Computed values

crystal; space group; theory; remark; result
Nb₃Co₂Si; No. 227; r2SCAN; -; "density ρ 8.16 g/cm^3; energy above the convex hull of competing phases 64 meV per atom; cohesive energy (E_coh) 5.91 eV/atom; total density of states (TDOS) at E_F 0.75 per eV per atom"
Hf3TaNi4; P4/mmm; PBEsol; -; "density ρ 13.04 g/cm^3; mean nearest-neighbor separation 2.663 Å; a-axis length 3.113 Å; average Ni-site bond length (first coordination sphere) 2.806 Å"
a-Zn₀.₃₅In₀.₃₃Ga₀.₃₂O₁.₃₂₅; -; r2SCAN+rVV10; a learned potential made the glass; density ρ 5.89 g/cm^3
BiAlTe; No. 62; r2SCAN+rVV10; -; "density ρ 6.30 g/cm^3; energy above the convex hull of competing phases 0 meV per atom; cohesive energy (E_coh) 3.23 eV/atom"
Y₁₅NiGe₁₆O₅₆; No. 8; r2SCAN; -; "density ρ 5.92 g/cm^3; energy above the convex hull of competing phases 14 meV per atom; cohesive energy (E_coh) 6.02 eV/atom"
YZrNi₂P₂; No. 194; r2SCAN; -; "density ρ 6.32 g/cm^3; energy above the convex hull of competing phases -13 meV per atom; cohesive energy (E_coh) 5.62 eV/atom; total density of states (TDOS) at E_F 0.28 per eV per atom"
RbCuCrTe₂; No. 119; r2SCAN; -; "density ρ 5.283 g/cm^3; mean nearest-neighbor separation 2.913 Å; a-axis length 4.338 Å; length of lattice vector c 15.24 Å; ⟨d⟩ from the Cr site to its 8 NNs 2.882 Å"
HfTa₂O₃(PO₄)₂F₂; No. 4; r2SCAN+rVV10; -; "density ρ 5.18 g/cm^3; energy above the convex hull of competing phases 25 meV per atom; cohesive energy (E_coh) 6.60 eV/atom"